Simulation summary

Tl2RhF6 in Fm-3m
functional: PET-OMat-S (machine-learned potential)
unit cell volume: 665.9 Å³
number of formula units Z: 4

RuPdSi in F-43m
functional: r2SCAN meta-GGA
unit cell volume (Z = 4): 177.5 Å³